Q: What does LDA+U give for sodium uranate(V) (NaUO₃) (Pm3̄m, #221)?
A: The ν (Hill average) is 0.322, the aggregate compressional wave velocity VP is 5.917 km s⁻¹, the speed of sound (shear waves, polycrystal) is 3.033 km s⁻¹ and the Debye characteristic temperature from elastic data is 404.0 K.

Q: What does BEEF-vdW give for A15 V₃Au?
A: The ν (Hill average) is 0.344, the aggregate compressional wave velocity VP is 5.214 km s⁻¹, the speed of sound (shear waves, polycrystal) is 2.545 km s⁻¹ and the Debye characteristic temperature from elastic data is 348.9 K.

Task: estimate the PET-MAD-S 1.6 (machine-learned potential) result for aluminum niobate (AlNbO₄) (Fd3̄m, #227).
Answer: ν (Hill average) 0.362, aggregate compressional wave velocity VP 7.953 km s⁻¹, speed of sound (shear waves, polycrystal) 3.694 km s⁻¹ and Debye characteristic temperature from elastic data 537.9 K